Computed values

With r2SCAN+rVV10, we obtain for amorphous SiC0.167N0.115 (2.483 g/cc) (remark: a learned potential made the glass) a harmonic phonon specific heat at 500 K of 0.884 J/(g K) and a harmonic phonon specific heat at 600 K of 0.918 J/(g K).